First-principles data

* Hf3ZrB2S2 in P3m1: GGA-PBEsol bulk modulus 159 GPa
* ordered Ba₀.₅Sr₀.₅O in P6̄m2, 1/1 SL: WC bulk modulus 89 GPa
* NiSrSi₂ in R3̄m: r²SCAN bulk modulus 88 GPa
* HfSb in Cmcm: r²SCAN bulk modulus 105 GPa